Simulation summary

- NbMn2 (space group P63/mmc), dilute Sn solute: r2SCAN (remark: it replaces Nb) solution enthalpy at the solid solubility limit 0.25 eV, volume change 2.9 Å³ per solute atom
- In2Al2As3Sb (space group R3m, No. 160): r2SCAN lowest zone-center optical phonon frequency (negative if imaginary) 32.00 cm^-1